ZrTa(PO4)3 (space group R3c, #161) / r²SCAN / 298 K rms displacement ⟨u_c²⟩^(1/2) of oxygen atoms 0.122 angstrom / root-mean-square displacement of oxygen perpendicular to the c axis at 298 K 0.120 angstrom
MgCrVO4 (space group Imma, #74) / HSE06 / magnetic moment per atom 0.14 μ_B/atom
junction between β-Al0.75In0.25GaO3 and β-Al0.5Ga1.5O3, (001) orientation, at the in-plane lattice constant of β-Ga2O3 / a dielectric-dependent hybrid+SOC (remark: this method failed a lab check: barrier for holes) / valence band step from β-Al0.5Ga1.5O3 to β-Al0.75In0.25GaO3 -0.054 eV
orthorhombic perovskite KNbO3, hole-type charge carriers / HSE06+SOC / thermopower at 900 K for a doping level of 1e+18 cm⁻³ 829 uV/K / thermopower at 900 K for a doping level of 1e+19 cm⁻³ 631 uV/K / thermopower at 900 K for a doping level of 1e+20 cm⁻³ 433 uV/K / thermopower at 900 K for a doping level of 1e+21 cm⁻³ 238 uV/K
Y4Ir3Ge (space group Pmm2, #25) / r²SCAN / C44 53.8 GPa / C55 39.7 GPa / C66 49.7 GPa
Na(100)/MgF2(100) stack, coincidence cell 4 / r2SCAN+rVV10 (remark: this method failed a lab check: work of separation) / ideal work of separation 0.324 J m⁻²
Zr12InAl3 (space group P4/mmm, #123) / r²SCAN / wavelength of the dip in R(λ) 630 nm / R at the reflectance dip 53 %
Mn3Ir (space group P4/mmm, #123) / r²SCAN / DOS at E_F with SOC 0.38 per eV per atom / atomisation energy per atom including spin-orbit effects 4.38 eV/atom